First-principles data

* UGa2BaBr8 (P2/m): r2SCAN+U electron density-of-states effective mass 9.0 mₑ, effective density of states for electrons at T = 300 K 6.8e+20 cm⁻³, gap to the next-higher conduction band in the same spin channel 0.06 eV, energy offset to the CBM of the other spin channel 1.05 eV, hole effective mass 2.3 mₑ, m_dh* 1.5 mₑ
* SnCoLi2O4 (C2): r2SCAN+U electron density-of-states effective mass 0.42 mₑ, effective density of states for electrons at T = 300 K 6.9e+18 cm⁻³, gap to the next-higher conduction band in the same spin channel 1.15 eV, hole effective mass 3.6 mₑ, m_dh* 8.6 mₑ, effective density of states at the valence band edge at 300 K 6.3e+20 cm⁻³
* C12H12MnN10O2 (P21/c): r2SCAN+rVV10 electron density-of-states effective mass 3.6 mₑ, effective density of states for electrons at T = 300 K 1.7e+20 cm⁻³, gap to the next-higher conduction band in the same spin channel 0.01 eV, m_dh* 19 mₑ, effective density of states at the valence band edge at 300 K 2.1e+21 cm⁻³, energy separation to the next valence band of the same spin 0.23 eV
* Cu2Pt(NH3)2(CN)6 (P-3m1): r2SCAN+rVV10 electron density-of-states effective mass 10 mₑ, effective density of states for electrons at T = 300 K 8.4e+20 cm⁻³, energy separation between the two lowest conduction bands 0.00 eV, hole effective mass 8.3 mₑ, m_dh* 18 mₑ, effective density of states at the valence band edge at 300 K 1.8e+21 cm⁻³
* TlSe-type InTlS2: r2SCAN+rVV10 electron density-of-states effective mass 0.42 mₑ, effective density of states for electrons at T = 300 K 6.9e+18 cm⁻³, energy separation between the two lowest conduction bands 1.72 eV, hole effective mass 0.57 mₑ, m_dh* 0.69 mₑ, effective density of states at the valence band edge at 300 K 1.4e+19 cm⁻³
* Li2S2O6·2H2O (Pnma): r2SCAN+rVV10 electron density-of-states effective mass 5.0 mₑ, effective density of states for electrons at T = 300 K 2.8e+20 cm⁻³, energy separation between the two lowest conduction bands 0.00 eV, hole effective mass 13 mₑ, m_dh* 21 mₑ, effective density of states at the valence band edge at 300 K 2.5e+21 cm⁻³
* SrFeTe2O6 (C2/c): r2SCAN+U electron density-of-states effective mass 7.6 mₑ, effective density of states for electrons at T = 300 K 5.2e+20 cm⁻³, gap to the next-higher conduction band in the same spin channel 0.01 eV, hole effective mass 38 mₑ, m_dh* 16 mₑ, effective density of states at the valence band edge at 300 K 1.6e+21 cm⁻³
* MoAgKCl6 (P-31c): r2SCAN+U+rVV10 electron density-of-states effective mass 0.79 mₑ, effective density of states for electrons at T = 300 K 1.8e+19 cm⁻³, gap to the next-higher conduction band in the same spin channel 0.00 eV, energy offset to the CBM of the other spin channel 1.71 eV, hole effective mass 4.9 mₑ, m_dh* 3.8 mₑ
* AcGa3B4O12 (R32): DFT-r2SCAN electron density-of-states effective mass 0.55 mₑ, effective density of states for electrons at T = 300 K 1e+19 cm⁻³, energy separation between the two lowest conduction bands 1.74 eV, hole effective mass 3.8 mₑ, m_dh* 4.8 mₑ, effective density of states at the valence band edge at 300 K 2.7e+20 cm⁻³
* C15H11BrO2S (P-1): r2SCAN+rVV10 electron density-of-states effective mass 4.8 mₑ, effective density of states for electrons at T = 300 K 2.6e+20 cm⁻³, energy separation between the two lowest conduction bands 0.14 eV, hole effective mass 5.7 mₑ, m_dh* 7.4 mₑ, effective density of states at the valence band edge at 300 K 5.1e+20 cm⁻³
* BaCuAsS4 (I-4): r2SCAN+rVV10 electron density-of-states effective mass 1.4 mₑ, effective density of states for electrons at T = 300 K 4.1e+19 cm⁻³, energy separation between the two lowest conduction bands 1.14 eV, hole effective mass 1.7 mₑ, m_dh* 1.5 mₑ, effective density of states at the valence band edge at 300 K 4.5e+19 cm⁻³
* AgCsSe (Cmcm): r2SCAN+rVV10 electron density-of-states effective mass 0.54 mₑ, effective density of states for electrons at T = 300 K 1e+19 cm⁻³, energy separation between the two lowest conduction bands 0.09 eV, hole effective mass 1.3 mₑ, m_dh* 3.1 mₑ, effective density of states at the valence band edge at 300 K 1.4e+20 cm⁻³
* MnCs2Cl2F2 (I4/mmm): r2SCAN+U+rVV10 electron density-of-states effective mass 0.48 mₑ, effective density of states for electrons at T = 300 K 8.3e+18 cm⁻³, gap to the next-higher conduction band in the same spin channel 0.20 eV, hole effective mass 27 mₑ, m_dh* 14 mₑ, effective density of states at the valence band edge at 300 K 1.3e+21 cm⁻³
* FeRb2Te3O12 (R-3m): DFT-r2SCAN electron density-of-states effective mass 1.6 mₑ, effective density of states for electrons at T = 300 K 4.9e+19 cm⁻³, gap to the next-higher conduction band in the same spin channel 0.80 eV, hole effective mass 4.5 mₑ, m_dh* 7.6 mₑ, effective density of states at the valence band edge at 300 K 5.3e+20 cm⁻³
* Rh4FeCuSe8 (F-43m): DFT-r2SCAN electron density-of-states effective mass 12 mₑ, effective density of states for electrons at T = 300 K 1e+21 cm⁻³, gap to the next-higher conduction band in the same spin channel 0.01 eV, hole effective mass 4.7 mₑ, m_dh* 7.5 mₑ, effective density of states at the valence band edge at 300 K 5.2e+20 cm⁻³
* PbTeO3 (P41): DFT-r2SCAN electron density-of-states effective mass 0.88 mₑ, effective density of states for electrons at T = 300 K 2.1e+19 cm⁻³, energy separation between the two lowest conduction bands 0.06 eV, hole effective mass 2.4 mₑ, m_dh* 6.3 mₑ, effective density of states at the valence band edge at 300 K 3.9e+20 cm⁻³